DFT results

At the LDA level, TiTaNbAl9 (Fmm2) shows a conventional cell volume (Z = 4) of 735.0 Å³.